Computed values

Compound	Space group	Case	Functional	Result
Na3La2PaS6	C2/m, #12	-	DFT (r2SCAN)	energy above the hull (EAH) 39 meV per atom; atomisation energy per atom 4.90 eV atom⁻¹; electronic DOS g(EF) 0.50 per eV per atom; bare linear specific-heat coefficient γb 14.2 mJ/(mol K²); density ρ 4.31 g/cm³; formation energy per atom including spin-orbit coupling -1.965 eV atom⁻¹
Pd6Sb2P	P-62m, #189	-	DFT (r2SCAN)	energy above the hull (EAH) 56 meV per atom; atomisation energy per atom 4.09 eV atom⁻¹; electronic DOS g(EF) 0.55 per eV per atom; bare linear specific-heat coefficient γb 11.52 mJ/(mol K²); density ρ 10.15 g/cm³; formation energy per atom including spin-orbit coupling -0.408 eV atom⁻¹
Zn2Ga	Pnma, #62	-	DFT (r2SCAN)	energy above the hull (EAH) 55 meV per atom; atomisation energy per atom 1.87 eV atom⁻¹; electronic DOS g(EF) 0.23 per eV per atom; bare linear specific-heat coefficient γb 1.65 mJ/(mol K²); density ρ 6.96 g/cm³
Ni2AgIn2	-	(0001)-oriented slab, about 10 Å thick (on the ordered crystal's own axes), with Al for the outermost In	PBEsol+DMFT	Sommerfeld coefficient 7.510 mJ/(mol K²)